Crystal, Symmetry, Functional, Surface energy [J/m²]
GeMoO4(3 0 1) slab, I41md, r2SCAN, 1.1